First-principles data

KYPaS4 [Imma]
functional: r²SCAN+rVV10
total spin moment: 1.00 μB/formula unit

monoclinic Al1 Cs24 O24 Pr7 [Cm, no. 8]
functional: DFT (PBEsol)
remark: 4f moments left out
total spin moment: 0.00 μB/formula unit